Calculated properties

crystal	space group	theory	unit cell volume [Å³]	number of atoms in the cell
ordered Cd0.25Hg0.75S0.75Te0.25	No. 25	rev-vdW-DF2	186.4	8